Calculated properties

compound & space group & system & method & remark & result \\
\hline
InLa5 & P4/mmm, #123 & - & DFT (PBEsol) & - & wavenumber of the lowest-lying optical phonon at the Brillouin zone centre (negative if imaginary) 38.88 1/cm \\
C2N3Ti8 & C2/m, #12 & - & DFT (r2SCAN) & - & reflectivity at 450 nm 46 %; reflectivity at 550 nm 52 %; reflectivity at 633 nm 53 %; reflectivity at 650 nm 53 % \\
Br5GeLiRb2 & Cmc2_1, #36 & - & r2SCAN+rVV10 & - & E_form -1.47 eV/atom \\
diamond cubic Si & - & bismuth-carbon pair (BiSi–CSi) & hybrid DFT (HSE06) & - & Eb for Fermi level at the valence band maximum (> 0 is attractive) -0.01 eV; Eb for Fermi level in the middle of the gap (> 0 is attractive) -0.01 eV; Eb for Fermi level at the conduction band minimum (> 0 is attractive) 0.44 eV; Eb for neutral pair from neutral constituents (> 0 is attractive) 0.31 eV \\
Ba3NP & P6_3/mmc, #194 & - & r2SCAN+rVV10 & - & effective mass of conduction electrons within the a–b plane 0.31 m_0; electron mass parallel to the c-axis 1.2 m_0 \\
CaCuLaNi & Amm2, #38 & (110) surface, 4.3 Å thick & hybrid DFT (HSE06) & - & average DOS within approximately ±0.2 eV of the Fermi level 0.745 states/eV per atom \\
Al3NP2 & P-4m2, #115 & uniaxial [001] strain of +3% & DFT (r2SCAN) & - & volume 16.6 Å^3/atom \\
CoFeSb6 & C2/m, #12 & - & DFT (r2SCAN) & - & calculated band gap in the presence of spin-orbit coupling 0.00 eV \\
BaCo6Ga12 & R-3m, #166 & - & DFT (r2SCAN) & - & Bader partial charge averaged over Ba sites 1.24 e; Bader partial charge averaged over Co sites -0.47 e; Bader partial charge averaged over Ga sites 0.13 e \\
NaAlO2 & P41212 & at 600 K & DFT (r2SCAN) & - & lattice component of thermal conductivity (κl) 2.8 W/m·K; isotopically pure κph 2.8 W/m·K; lattice contribution to the thermal conductivity with 100 nm grains 2.4 W/m·K; thermal diffusivity of the lattice 0.92 mm²/s; CV/V 3.01 MJ/(m³ K); heat-capacity-weighted anharmonic linewidth (% of frequency) 6.9 \\
Ge3Mo5 & I4/mcm, #140 & dilute Cr solute & DFT (r2SCAN) & it replaces Mo; with a chemical potential of -0.16 eV for the replaced atom & solution energy E_sol (elemental solute reference) 0.00 eV \\
Fe5Ir & P4/mmm & - & DFT (r2SCAN) & - & slope of ln(magnetic moment) vs. ln(volume) 0.52; bulk modulus of elasticity 198 GPa \\